Formula	Functional	Remark	Result
CdCl₂(0001) [R3̄m]/Ta₃N₅(001) [Cmcm] heterointerface	r²SCAN+rVV10 with HSE06 band edges	-	valence offset (film less substrate) -4.02 eV; conduction offset (film less substrate) -1.39 eV
BaGeO₃(001) [P2₁2₁2₁]/SrO(100) [Fm3̄m] heterointerface	r²SCAN+rVV10 with HSE06 band edges	-	valence offset (film less substrate) -1.91 eV; conduction offset (film less substrate) -1.18 eV
ZnGeP₂(110) [I4̄2d]/Ga₂AsP(112) [P4̄m2] [zincblende (110)] heterointerface, coincidence cell 3	r²SCAN+rVV10 with dielectric-dependent hybrid r²SCAN band edges	not checked against measurements	valence offset (film less substrate) -0.16 eV; conduction offset (film less substrate) -0.13 eV
GaSb(110) [F4̄3m]/CuGaTe₂(110) [I4̄2d] heterointerface	r²SCAN+rVV10 with dielectric-dependent hybrid r²SCAN band edges	-	valence offset (film less substrate) 0.32 eV
MgV₂O₆(101̄) [C2/m]/CdSe(101̄0) [P6₃mc] heterointerface	r²SCAN+rVV10 with HSE06 band edges	-	valence offset (film less substrate) -2.65 eV; conduction offset (film less substrate) -0.129 eV
Te(101̄0) [P3₁21]/Ge(100) [Fd3̄m] heterointerface	r²SCAN+rVV10 with HSE06 band edges	-	valence offset (film less substrate) -0.16 eV; conduction offset (film less substrate) -0.42 eV
CaSO₄(010) [Cmcm]/LaP(100) [Fm3̄m] heterointerface	r²SCAN+rVV10 with HSE06 band edges	-	valence offset (film less substrate) -5.11 eV; conduction offset (film less substrate) 3.03 eV
Si₃Ge(112) [P4̄m2] [diamond structure (110)]/ZnGeAs₂(110) [I4̄2d] heterointerface	r²SCAN+rVV10 with dielectric-dependent hybrid r²SCAN band edges	not checked against measurements	valence offset (film less substrate) -0.04 eV; conduction offset (film less substrate) -0.22 eV
RbH(100) [Fm3̄m]/Pb₂ZrTiO₆(110) [I4mm] [perovskite (100)] heterointerface	r²SCAN+rVV10 with HSE06 band edges	-	valence offset (film less substrate) 0.24 eV
BiVO₄(010) [C2/c]/Bi₄Si₃O₁₂(100) [I4̄3d] heterointerface	r²SCAN+rVV10 with HSE06 band edges	-	valence offset (film less substrate) 0.286 eV; conduction offset (film less substrate) -1.41 eV
AlP(110) [F4̄3m]/Sn₂S₃(101) [Pnma] heterointerface	r²SCAN+rVV10 with HSE06 band edges	-	valence offset (film less substrate) -0.53 eV; conduction offset (film less substrate) 0.51 eV
Cu₂ZnGeS₄(110) [I4̄2m]/Xe(110) [Fm3̄m] heterointerface	r²SCAN+rVV10 with HSE06 band edges	-	valence offset (film less substrate) 2.40 eV; conduction offset (film less substrate) -2.91 eV
CaSe(100) [Fm3̄m]/BaB₂O₄(112̄0) [R3c] heterointerface	r²SCAN+rVV10 with HSE06 band edges	-	valence offset (film less substrate) 3.03 eV; conduction offset (film less substrate) -0.849 eV
MgAl₂O₄(111) [Fd3̄m]/BaTiSi₃O₉(112̄0) [P6̄c2] heterointerface	r²SCAN+rVV10 with HSE06 band edges	-	valence offset (film less substrate) 1.28 eV; conduction offset (film less substrate) 3.48 eV
Pnma YCuS2(100) on R-3m KLaS2(10-14)	r²SCAN+rVV10 with HSE06 band edges	-	valence offset (film less substrate) 0.298 eV; conduction offset (film less substrate) -0.496 eV
Pnnm RuSb2(110) on P63/mmc MoTe2(0001)	r²SCAN+rVV10 with HSE06 band edges	-	valence offset (film less substrate) 0.131 eV; conduction offset (film less substrate) -0.556 eV
MgAl₂O₄(100) [Fd3̄m]/AgGaS₂(101) [I4̄2d] heterointerface	r²SCAN+rVV10 with HSE06 band edges	-	valence offset (film less substrate) -2.71 eV; conduction offset (film less substrate) 2.29 eV
NaBr(100) [Fm3̄m]/MgAl₂C₂(0001) [P3̄m1] heterointerface	r²SCAN+rVV10 with HSE06 band edges	-	valence offset (film less substrate) -2.80 eV; conduction offset (film less substrate) 0.00826 eV
AgGaTe₂(101) [I4̄2d]/Si₃Ge(112) [P4̄m2] [diamond structure (110)] heterointerface	r²SCAN+rVV10 with HSE06 band edges	-	valence offset (film less substrate) -0.32 eV; conduction offset (film less substrate) -0.09 eV
AgInS₂(101) [I4̄2d]/MgGeP₂(101) [I4̄2d] heterointerface	r²SCAN+rVV10 with HSE06 band edges	this method missed its lab check	valence offset (film less substrate) -0.02 eV; conduction offset (film less substrate) -0.65 eV
HfZrO₄(101) [P1̄] [baddeleyite (-101)]/SrZn₂P₂(101̄1) [P3̄m1] heterointerface	r²SCAN+rVV10 with HSE06 band edges	-	valence offset (film less substrate) -3.51 eV; conduction offset (film less substrate) 0.417 eV
BN(100) [F4̄3m]/PdS₂(001) [Pbca] heterointerface	r²SCAN+rVV10 with HSE06 band edges	-	valence offset (film less substrate) -0.79 eV; conduction offset (film less substrate) 4.09 eV
CdSnAs₂(101) [I4̄2d]/ZnSnAs₂(101) [I4̄2d] heterointerface, coincidence cell 2	r²SCAN+rVV10 with HSE06 band edges	not checked against measurements	valence offset (film less substrate) 0.01 eV; conduction offset (film less substrate) -0.44 eV
BaTe(100) [Fm3̄m]/Al₂O₃(011̄2) [R3̄c] heterointerface	r²SCAN+rVV10 with HSE06 band edges	-	valence offset (film less substrate) 3.19 eV; conduction offset (film less substrate) -2.96 eV